r²SCAN gives tetragonal Ru$_{2}$CoTa (#123) an average Bader volume of Ta of 12.3 Å³, an average Bader volume of Co of 11.6 Å³ and an average Bader volume of Ru of 15.6 Å³.

r2SCAN+rVV10 predicts that hexagonal Tl$_{3}$OCl (#194) has an average Bader volume of Tl of 27.8 Å³, an average Bader volume of O of 13.0 Å³ and an average Bader volume of Cl of 30.9 Å³.

r²SCAN gives orthorhombic ZrHfGe$_{2}$ (#26) an average Bader volume of Hf of 15.5 Å³, an average Bader volume of Zr of 15.2 Å³ and an average Bader volume of Ge of 21.6 Å³.

r2SCAN+rVV10 gives monoclinic SnUS$_{4}$ (#12) an average Bader volume of U of 17.9 Å³, an average Bader volume of Sn of 21.6 Å³ and an average Bader volume of S of 29.1 Å³.

r²SCAN gives LaMn2Si3 (Cmcm) an average Bader volume of La of 21.4 Å³, an average Bader volume of Mn of 12.3 Å³ and an average Bader volume of Si of 17.0 Å³.

r2SCAN+rVV10 gives C16H10ClNO2 (P-1) an average Bader volume of C of 10.1 Å³, an average Bader volume of H of 6.3 Å³, an average Bader volume of O of 16.5 Å³, an average Bader volume of N of 15.5 Å³ and an average Bader volume of Cl of 28.2 Å³.

r2SCAN+rVV10 gives monoclinic Au$_{3}$Sb$_{2}$F$_{18}$ (#14) an average Bader volume of Au of 17.0 Å³, an average Bader volume of Sb of 8.3 Å³ and an average Bader volume of F of 14.0 Å³.

r2SCAN+rVV10 gives triclinic C$_{6}$H$_{2}$Cl$_{3}$NO$_{2}$ (#2) an average Bader volume of C of 9.4 Å³, an average Bader volume of H of 5.3 Å³, an average Bader volume of O of 16.4 Å³, an average Bader volume of N of 6.9 Å³ and an average Bader volume of Cl of 28.5 Å³.

r²SCAN gives BaSr4Ca (P4/mmm) an average Bader volume of Ba of 52.3 Å³, an average Bader volume of Sr of 51.0 Å³ and an average Bader volume of Ca of 74.8 Å³.

r²SCAN gives rhombohedral SnInNi$_{3}$S$_{2}$ (#166) an average Bader volume of Ni of 12.1 Å³, an average Bader volume of In of 18.4 Å³, an average Bader volume of Sn of 20.0 Å³ and an average Bader volume of S of 19.3 Å³.

r2SCAN+rVV10 gives BiRh2Te3 (P-3m1) an average Bader volume of Bi of 26.1 Å³, an average Bader volume of Rh of 18.4 Å³ and an average Bader volume of Te of 28.0 Å³.

r²SCAN gives Ti2NbPd8 (C2/m) an average Bader volume of Ti of 9.5 Å³, an average Bader volume of Nb of 13.0 Å³ and an average Bader volume of Pd of 16.9 Å³.

r²SCAN gives hexagonal Sn$_{6}$Nb$_{6}$Tb (#191) an average Bader volume of Tb of 18.2 Å³, an average Bader volume of Nb of 17.5 Å³ and an average Bader volume of Sn of 25.8 Å³.

r²SCAN predicts that cubic Fe$_{3}$W$_{3}$N (#227) has an average Bader volume of W of 14.9 Å³, an average Bader volume of Fe of 10.9 Å³ and an average Bader volume of N of 8.7 Å³.

r²SCAN predicts that orthorhombic PtMo$_{5}$V$_{6}$ (#71) has an average Bader volume of V of 10.4 Å³, an average Bader volume of Mo of 17.4 Å³ and an average Bader volume of Pt of 21.4 Å³.

r²SCAN predicts that monoclinic NiHfScSi$_{2}$ (#12) has an average Bader volume of Sc of 10.4 Å³, an average Bader volume of Hf of 15.4 Å³, an average Bader volume of Ni of 15.0 Å³ and an average Bader volume of Si of 18.7 Å³.